First-principles data

formula	symmetry	system	functional	remark	result
zirconium monoboride	Pnma	-	r2SCAN meta-GGA	-	volume-normalized absorption cross section of a small nanosphere in water (400–700 nm) 13 μm²/μm³; volume-normalized absorption cross section of a small nanosphere in water (700–1350 nm) 7.4 μm²/μm³
AlPtRuTi	P4mm	substitutional niobium on the titanium site, 1 in every 8 substituted	DFT-LDA	doubtful: it includes the strain energy of another functional's geometry	substitution energy 1.47 eV
BeSiAsP	Cc	-	r2SCAN meta-GGA	-	highest phonon frequency ω_max 596 cm⁻¹; highest longitudinal-optic mode frequency at the Brillouin zone centre 596 cm⁻¹; phonon band center 342 cm⁻¹; Debye characteristic temperature from the first moment of the phonon spectrum 656 K; widest gap in the phonon density of states 66 cm⁻¹; ZPVE 63.6 meV/atom
gold(III) phosphate	C2/c	-	r2SCAN meta-GGA	-	pressure coefficient of the band gap dE_g/dP 90.9 meV/GPa; computed V(dE_g/dV) -2.19 eV; computed rate of change of the minimum vertical gap with the natural logarithm of volume -2.25 eV; hydrostatic bulk modulus 24.1 GPa
Pt2Sc2Ba	I4/mmm	-	r2SCAN meta-GGA	-	magnitude of e²qQ/h at the Sc site 15.9 MHz; max. NQR freq. (Sc) 3.41 MHz
C16H26FeSe2Si2	P-1	-	r2SCAN+rVV10	-	electron effective mass me* at 2° from c 4.5 m_0
Ta4SiC2(100)	Cmcm	outermost layer Ta4SiC2, subsurface Ta4SiC2	r2SCAN meta-GGA	-	vacuum work function 4.08 eV
chalcopyrite MgGeSb2	-	substitutional oxygen on the antimony site	r2SCAN+rVV10 with HSE06 band edges	-	FWHM at 300 K of the luminescence from electron capture by a centre of charge 0 0.30 eV
InAlAs2	R3m	-	r2SCAN+rVV10	-	axial strain εa (%) at a volume strain of 1% 0.34; percent change in lattice parameter c per 1% change in volume 0.32
Ca2RuInN	P4/mmm	-	r2SCAN meta-GGA	-	distance between the nearest ruthenium and nitrogen atoms 1.91 Å; distance between the nearest calcium and nitrogen atoms 2.53 Å; distance between the nearest calcium and indium atoms 3.17 Å
CuCeCaSe3	Cmcm	-	r2SCAN+rVV10	-	number of electrons in occupied 5d states per Ce atom 1.9; number of electrons in occupied 4f states per Ce atom 1.3; occupied Ce 4f band center relative to the valence band maximum -0.22 eV; number of electrons in occupied 3d states per Cu atom 9.7; occupied Cu 3d band center relative to the valence band maximum -2.69 eV; number of electrons in occupied 4p states per Se atom 4.9
PtLa4PSe2	P2/m	-	r2SCAN+rVV10	-	unscreened Drude plasma energy 2.35 eV; lowest unscreened intraband plasma energy over electric-field directions 1.81 eV; lowest bulk plasmon energy 11.79 eV; solar absorptance αs (opaque) 64 %; visible light transmission (VLT) through a 10 nm film 65 %; spectral extent of optical hyperbolicity 0.00 eV
Au2Mg5Sr	Immm	-	r2SCAN meta-GGA	-	plasma energy 5.51 eV; √⟨v_F²⟩ 7.57 ×10⁵ m/s; bulk resistivity × electron mean free path 13.0 ×10⁻¹⁶ Ω m²; min. plasma freq. 5.08 eV; maximum plasma frequency 6.02 eV; product of bulk resistivity and mean free path (ρ0λ) along the optimal axis 10.8 ×10⁻¹⁶ Ω m²
In3AuLa3Ge2	P-62m	-	r2SCAN meta-GGA	-	reflectance at a wavelength of 450 nm 58 %; reflectance at a wavelength of 550 nm 56 %; reflectance at a wavelength of 633 nm 54 %; reflectance at a wavelength of 650 nm 55 %
Rb2NaMnO4	P21/m	-	r2SCAN+U	-	volume magnetization μ0M 0.17 T
Cr4CoNiB4	Pmmm	+2% biaxial strain in the (100) plane, other dimensions held	OFR2	-	electronic density of states near the Fermi level (within about 0.2 eV) 0.702 states/eV per atom
Bi4In2CaSr2	C2/m	-	r2SCAN+rVV10	-	mean Bader charge on strontium atoms 1.40 e; mean Bader charge on calcium atoms 1.37 e; mean Bader charge on indium atoms 0.11 e; mean Bader charge on bismuth atoms -1.10 e
RbTaOBr2Cl2	C2	-	r2SCAN+rVV10	-	energy above the ground-state hull 23 meV/atom; cohesive energy of the solid 4.48 eV/atom; density 4.55 g/cm3; formation energy with SOC -1.967 eV/atom
Ti2Mg	I4/mmm	-	r2SCAN meta-GGA	-	distance between nearest titanium atoms 2.79 Å; distance between nearest magnesium atoms 2.84 Å
MoSnCa2O6	P2_1/c	-	r2SCAN meta-GGA	-	stiffness matrix element C46 0.9 GPa
Cu2Ag2O3	I4_1/amd	-	r2SCAN meta-GGA	-	bulk modulus B 126 GPa
Li4Si2H	C2/m	-	r2SCAN meta-GGA	-	density 1.54 g/cm3; formation energy with respect to competing phases -3 meV/atom; cohesive energy of the solid 2.88 eV/atom; D(EF) 0.07 per eV per atom
Th2B2C3	Pnnm	negative charge carriers (e⁻)	HSE06 with spin–orbit coupling	-	thermoelectric power (TEP) at 600 K with doping of 1e+18 per cubic centimetre -21 μV K⁻¹; thermoelectric power (TEP) at 600 K with doping of 1e+19 per cubic centimetre -21 μV K⁻¹; thermoelectric power (TEP) at 600 K with doping of 1e+20 per cubic centimetre -21 μV K⁻¹; thermoelectric power (TEP) at 600 K with doping of 1e+21 per cubic centimetre -21 μV K⁻¹
In2CdSiAs4	I-42m	free holes	r2SCAN with spin–orbit coupling	The undoped crystal's own electrons and holes change the coefficient by 10 μV/K or more up to 10¹⁹ per cm³ at 900 K, and the second set's often at heavier doping and lower temperature too. Those values hang on the gap, and on giving electrons and holes the same relaxation time. r2SCAN usually makes a gap too narrow. HSE06 gives these bands a gap of 0.94 eV	thermoelectric power (TEP) at 600 K with doping of 1e+18 per cubic centimetre 592 μV K⁻¹; thermoelectric power (TEP) at 600 K with doping of 1e+19 per cubic centimetre 401 μV K⁻¹; thermoelectric power (TEP) at 600 K with doping of 1e+20 per cubic centimetre 220 μV K⁻¹; thermoelectric power (TEP) at 600 K with doping of 1e+21 per cubic centimetre 91 μV K⁻¹
InSc3O2(101)	Pmmn	-	r2SCAN meta-GGA	-	vacuum work function 3.51 eV
Sr5CaAl2O8F2	Fmm2	Sr vacancy, site 8d at 0.17 0 0.34	HSE06 hybrid DFT	further charges may be stable	(0/2+) defect level above the top of the valence band 0.04 eV; (0/2+) defect level below the bottom of the conduction band 5.96 eV; (2-/0) defect level above the top of the valence band 0.90 eV; (2-/0) defect level below the bottom of the conduction band 5.09 eV
Hg2Ca	P6/mmm	-	r2SCAN meta-GGA	-	density of states at the Fermi energy 0.42 per eV per atom
GaNi6Ta	P4/mmm	-	r2SCAN-L	-	electronic density of states near the Fermi level (within about 0.2 eV) 0.236 states/eV per atom
CoSi2 (110) deposited on GaP (110)	-	-	r2SCAN+rVV10 with HSE06 band edges	this method failed a lab check: a barrier's change between two metals on one substrate	Schottky barrier height for electrons 1.18 eV; Schottky barrier height for holes 1.03 eV
TiSn2V3P6O24	P1	-	r2SCAN+U	-	average Bader volume of Ti 6.8 Å3; average Bader volume of Sn 24.7 Å3; average Bader volume of V 7.6 Å3; average Bader volume of P 2.8 Å3; average Bader volume of O 15.5 Å3
La4GeSb2	I-42d	-	r2SCAN+rVV10	-	density of states at the Fermi energy 0.93 per eV per atom
Zn3Hg2Pb2Te7	R3m	-	r2SCAN meta-GGA	-	average volume per atom 35.3 Å3/atom